First-principles data

* Cu₃GaPt₁₂ in No. 123: r2SCAN unit cell volume 232.8 Å³, number of formula units Z 1, volume per atom 14.55 Å³
* Be₂Te₃Zn in No. 9: r2SCAN+rVV10 unit cell volume 582.7 Å³, number of atoms in the cell 24
* WNi3AlGa in P4mm: MS-PBEl unit cell volume 73.31 Å³, number of atoms in the cell 6
* Cs₂HKTe in No. 123: PET-OMat-S (machine-learned potential) unit cell volume 196.8 Å³, number of formula units Z 1, volume per atom 39.35 Å³
* I₂Pb in No. 11: r2SCAN+rVV10 unit cell volume 242.8 Å³, number of atoms in the cell 6
* Rb₂SiTe₄ in No. 12: r2SCAN+rVV10 unit cell volume (28 atoms) 1121 Å³
* Al₂Rb₂SSe₃ in No. 6: r2SCAN unit cell volume 275.5 Å³, number of formula units Z 1
* PtAuAg2 in P4mm: MS0 unit cell volume (Z = 1) 64.73 Å³
* CrHLiO₅P in No. 2: r2SCAN+U unit cell volume 170.6 Å³, number of atoms in the cell 18, volume per atom 9.480 Å³
* O₈Se₂TlY in No. 12: r2SCAN unit cell volume (24 atoms) 436.3 Å³
* InScB2N4 in I-42m: r2SCAN unit cell volume 155.5 Å³, number of atoms in the cell 16
* Hf₂N₃Tl in No. 11: r2SCAN unit cell volume (Z = 2) 189.8 Å³, volume per atom 15.82 Å³